Computed values

HSE06 gives intermetallic KScPdSn (space group F$\bar{4}$3m) a theoretical band gap of 0.63 eV.